DFT results

When AgAlS2 in R-3m is calculated with rev-vdW-DF2, the conventional cell volume (hexagonal axes) is 235.7 Å³, the number of atoms in the cell is 12 and the volume per atom is 19.64 Å³. We ran r²SCAN-L on hexagonal close-packed aluminum and found that its unit cell volume (2 atoms) is 31.46 Å³. We ran DFT (PBEsol) on Ag3Ti in P63/mmc and found that its unit cell volume (Z = 2) is 133.2 Å³. We ran DFT (PBEsol) on Li7Pt2 in P-31m and found that its cell volume is 135.8 Å³ and its number of atoms in the cell is 9. We ran HSE06+D3 on antimony oxybromide in P4/nmm and found that its volume of the unit cell (Z = 2) is 121.5 Å³. We ran rVV10 on alpha-manganese sulphate and found that its unit cell volume (24 atoms) is 293.3 Å³. When ordered Ga0.5Al0.5N in P3m1 is calculated with DFT (PBEsol), the cell volume is 43.68 Å³ and the number of atoms in the cell is 4. When ZnRhHf4 in P4/mmm is calculated with r²SCAN+SOC, the unit cell volume (Z = 1) is 114.0 Å³. We ran MS0 on NbZr3N in Pm-3m and found that its cell volume V (Z = 1) is 90.59 Å³. We ran DFT (PBEsol) on PdEr2BaO5 in Immm and found that its unit cell volume (Z = 2) is 252.6 Å³ and its volume per atom is 14.03 Å³. We ran PET-OMat-S (machine-learned potential) on Sn2Co2Cu in Pmma and found that its unit-cell volume is 155.9 Å³ and its number of atoms in the cell is 10. When Bi3Sc2Sb3S12 in R3 is calculated with DFT-LDA, the volume of the unit cell (hexagonal axes, Z = 3) is 1487 Å³ and the volume per atom is 24.79 Å³. When BaAuSn3 in I4mm is calculated with DFT (PBEsol), the unit-cell volume is 277.2 Å³ and the number of atoms in the cell is 10. When Ag2Ba3P4 in C2/m is calculated with DFT (PBEsol), the cell volume V is 436.6 Å³ and the number of formula units Z is 2. We ran HSE06 hybrid DFT on Heusler GaMnCo2 (remark: doubtful) and found that its volume of the unit cell (16 atoms) is 217.2 Å³. When Bi3AgS6 in P-1 is calculated with DFT (PBEsol), the unit-cell volume (10 atoms) is 239.1 Å³.